DFT results

1. Al1 Co2 Ga1 in Fm3̄m: r²SCAN vibrational entropy (50 K) 3.2 J/(mol K), vibrational entropy (100 K) 20.8 J/(mol K), vibrational entropy (200 K) 63.6 J/(mol K), vibrational entropy (298 K) 96.8 J/(mol K), vibrational entropy (600 K) 162.4 J/(mol K), vibrational entropy (1000 K) 212.4 J/(mol K)